Crystal  Symmetry  Method  Volume [Å³/atom]
trigonal PbKCsF6  No. 149  r²SCAN  24
cubic Fe7Zr4Ge6  No. 229  r²SCAN  15